Calculated properties

formula & symmetry & case & functional & remark & formation energy from the elements [eV per atom] & expt. \\
\hline
orthorhombic ZrPbSi3Ge5 & Imm2, No. 44 & - & PBE & doubtful: it includes the strain energy of another functional's geometry & 0.25 & - \\
HgZnS2O8 & Pm & - & SevenNet-l3i5 (machine-learned potential) & - & -1.18 & - \\
CrZrF6 & P-1 & - & r2SCAN+U & - & -3.52 & - \\
monoclinic RbTlBi2S4 (rubidium thallium bismuth sulfide) & P2/m, No. 10 & - & r2SCAN & - & -0.70 & - \\
TbBiTe3 & C2/m & - & r2SCAN+rVV10 & - & -0.91 & - \\
double perovskite Ba2CaTeO6 & - & - & r2SCAN & - & -2.65 & - \\
monoclinic CuZr3S6 (copper zirconium sulfide) & Cm, No. 8 & - & r2SCAN & - & -1.58 & - \\
cubic MnP (manganese phosphide) & P2_13, No. 198 & no spin & r2SCAN & - & -0.32 & MnP (Pnma): formation enthalpy -113 kJ/mol \\
TiWC & I-4m2 & - & PBE & - & -0.41 & - \\
Ti2Pt2BeSi & P21/m & - & r2SCAN+rVV10 & - & -0.93 & - \\
orthorhombic Ta3TiC4 (tantalum titanium carbide) & Cmmm, No. 65 & - & SevenNet-l3i5 (machine-learned potential) & - & -0.74 & - \\
tetragonal Fe2CoGa intermetallic & P4/mmm, No. 123 & - & r2SCAN & - & -0.14 & - \\
Li4Ba3Si2N6 & C2/m & - & r2SCAN & - & -0.97 & - \\
alpha-PtO2 & P-3m1, No. 164 & - & r2SCAN+D4 & - & -0.59 & PtO2 (phase not stated): formation enthalpy -134 kJ/mol (298 K) \\
KMgSiP2 & C2/m & - & r2SCAN+rVV10 & - & -0.59 & - \\
monoclinic KCoSi2O6 & C2/c, No. 15 & - & r2SCAN & - & -2.39 & - \\
tetragonal TiFe2BeP (titanium iron beryllium phosphide) & P4/nmm, No. 129 & no spin & r2SCAN+rVV10 & - & -0.42 & - \\
hexagonal Hf2MoWN4 (hafnium molybdenum tungsten nitride) & P-6m2, No. 187 & 1 + 1 superlattice & PET-MAD-S 1.6 (machine-learned potential) & - & -1.03 & - \\
orthorhombic AlI3 (aluminum iodide) & Pnma, No. 62 & - & r2SCAN+rVV10 & - & -0.71 & AlI3 (P21/c): formation enthalpy -75 kcal/mol (298 K) \\
orthorhombic CsPbBr3 & Pnma & - & PBEsol+D3 & - & -1.69 & - \\
orthorhombic Ti4Si3Ge & Fmmm, No. 69 & - & AM05 & doubtful: it includes the strain energy of another functional's geometry & -0.61 & - \\
cubic Pd2InAl intermetallic & Fm-3m, No. 225 & - & r2SCAN & - & -0.67 & - \\
monoclinic Y2ReIr3B4 (yttrium rhenium iridium boride) & C2, No. 5 & - & PBE & - & -0.64 & - \\
cubic TiPdSi (titanium palladium silicide) & F-43m, No. 216 & - & r2SCAN & - & -0.71 & - \\